Computed values

Crystal, Symmetry, Theory, Remark, Result
orthorhombic BaCu3Zn2, Cmcm, DFT-r2SCAN, -, volume of the conventional unit cell (Z = 4) 436.6 Å³; volume per atom 18.19 Å³
wurtzite aluminum monophosphide, P63mc, RPBE, -, unit cell volume (4 atoms) 85.05 Å³
tetragonal Hf2TiC3, I4/mmm, r²SCAN+SOC, -, cell volume 141.1 Å³; number of atoms in the cell 12
orthorhombic barium nickel tetrafluoride (BaNiF4), Cmc21, DFT (LDA), -, volume of the unit cell (Z = 4) 319.4 Å³
NbTe2, R3m, rVV10, -, "unit cell volume (hexagonal axes, 9 atoms) 251.8 Å³"
tetragonal HfCoGa5, P4/mmm, r²SCAN+rVV10, -, cell volume V (Z = 1) 108.4 Å³; volume per atom 15.49 Å³
orthorhombic La6Cu3Ni, Amm2, DFT-PBEsol, -, unit cell volume (Z = 2) 496.5 Å³
orthorhombic ScZrVMn, Pmmm, DFT-PBEsol, not the ground state, unit cell volume 67.56 Å³; number of formula units Z 1
hexagonal La4Y3Pd3, P63mc, DFT-PBE, -, unit cell volume 590.6 Å³; number of formula units Z 2
orthorhombic HfVB2, Amm2, optB88-vdW, -, cell volume 88.63 Å³; number of formula units Z 2
cubic trisilver arsenate (Ag3AsO4), P-43n, DFT-r2SCAN, -, unit-cell volume (16 atoms) 231.7 Å³
tetragonal AuZn2Ge, P4/mmm, DFT-r2SCAN, -, volume of the unit cell 65.41 Å³; number of formula units Z 1